Computed values

1. Al$_7$P$_6$Sb (Cm, No. 8): BEEF-vdW orientationally averaged effective hole mass (harmonic average) 0.369 m0
2. La$_2$AuGa intermetallic (P2$_1$/m, No. 11): DFT-r2SCAN DOS at the Fermi level (SOC included) 0.74 per eV per atom
3. lutetium manganese boride LuMn$_2$B$_6$ (Immm, No. 71): DFT-PBEsol calculated energy band gap 0.00 eV
4. TiB$_2$ in contact with 6H-SiC (000-1): DFT-r2SCAN interfacial energy 1.42 J/m²
5. SmAsO$_4$ (I4$_1$/a, No. 88): DFT-r2SCAN cell volume per atom 12.3 A^3/atom
6. thulium nickel iodide TmNiI (P-3m1, No. 164): r²SCAN+rVV10 formation energy from the elements -0.96 eV per atom
7. manganese iron silicide Mn$_2$FeSi (P4/mmm, No. 123): MACE-MPA-0 (machine-learned potential) cell volume per atom 11.3 A^3/atom
8. ferroelectric TaLiO$_3$ (R3c, No. 161), electrons in the conduction band: r²SCAN with spin–orbit coupling peak relaxation-time-normalized power factor at room temperature 30 ×10¹⁰ W/(m K² s), peak relaxation-time-normalized power factor at 600 K 65 ×10¹⁰ W/(m K² s), peak relaxation-time-normalized power factor at 900 K 85 ×10¹⁰ W/(m K² s)
9. TlLuTe2 (R-3m), interstitial H: DFT-HSE06 charge-state transition level (0/1-) referenced to the VBM 0.00 eV, charge-state transition level (0/1-) under the CBM 0.96 eV
10. tungsten ruthenium nitride WRu$_3$N$_4$ (Cmm2, No. 35): DFT-HSE06 cell volume per atom 11.3 A^3/atom
11. CsRbNaP (P-3m1): r²SCAN with spin–orbit coupling spin splitting of the valence band 0.00 meV, valence-band spin-splitting coefficient α 0.00 eV Å, conduction-band spin splitting Δ$_c$ 0.00 meV, coefficient α of the linear-in-k spin splitting in the conduction band 0.00 eV Å
12. Cu$_2$PuO$_{10}$P$_2$ (C2/m, No. 12): DFT-HSE06 calculated energy band gap 3.14 eV
13. Sc$_6$AtO$_{12}$ (R-3, No. 148): DFT-r2SCAN Sc-site V$_{zz}$ -4.00 ×10²¹ V/m², quadrupole asymmetry parameter for scandium 0.66, abs(C$_Q$) for Sc 21.3 MHz, max. NQR freq. (Sc) 4.35 MHz, At-site V$_{zz}$ -3.92 ×10²¹ V/m², quadrupole asymmetry parameter for astatine 0.00
14. spinel Rh$_2$MnO$_4$: r²SCAN+U crystal density 6.70 g/cc, ΔE vs. competing phases -15 meV/atom
15. Li$_6$GdB$_3$O$_9$ (P2$_1$/c, No. 14), 300 K: DFT-r2SCAN 50% quantile of the κ$_L$-weighted phonon frequency distribution 53 cm-1, 90% quantile of the κ$_L$-weighted phonon frequency distribution 112 cm-1
16. scandium tin nitride Sc$_7$Sn$_3$N$_2$ (I4/mmm, No. 139): DFT-r2SCAN ε′(633 nm) 5.5, optical dielectric constant (imaginary part, 633 nm) 17
17. sillimanite (Al$_2$SiO$_5$): DFT-r2SCAN crystal density 3.24 g/cc, ΔE vs. competing phases -1 meV/atom, E$_{coh}$ 6.46 eV per atom; vs measured: density 3.23 g/cm³ (sillimanite, specific gravity)
18. lead lanthanum tantalum oxide Pb$_2$LaTaO$_6$ (R-3, No. 148): vdW-DF-C09 (remark: doubtful) orientationally averaged effective hole mass (harmonic average) 0.724 m0
19. AlAsO$_4$ (C222$_1$, No. 20): DFT-r2SCAN formation energy from the elements -2.16 eV per atom; vs measured: AlAsO4 (P3121): formation enthalpy -1431.1 kJ/mol (298.15 K)
20. Ag$_2$GeS$_2$Se (Cmc2$_1$, No. 36), (110) surface, 6.0 Å thin film: DFT-PBEsol surface energy γ 0.30 J/m²
21. SrCu2O2 (I41/amd), interstitial Sr: DFT-HSE06 (remark: further charges may be stable) charge-state transition level (2+/1+) referenced to the VBM 2.66 eV, charge-state transition level (2+/1+) under the CBM 0.53 eV, charge-state transition level (1+/0) referenced to the VBM 2.82 eV, charge-state transition level (1+/0) under the CBM 0.37 eV
22. Na3CoO3 (P-1): r²SCAN+U and HSE06 total (electronic + ionic) dielectric constant 7.2
23. Na$_3$SbS$_3$ (P2$_1$3, No. 198), antimony-121 Mössbauer spectra: DFT-r2SCAN Sb isomer shift δ (vs. InSb) -3.31 mm/s, eQV_zz(Sb) 10.80 mm/s, Sb-site V$_{zz}$ -24.6 ×10²¹ V/m², quadrupole asymmetry parameter for antimony 0.00
24. strontium titanium tantalum oxide Sr$_2$TiTaO$_6$ (I4/m, No. 87), (001) surface: r²SCAN+D3 surface energy γ 1.57 J/m²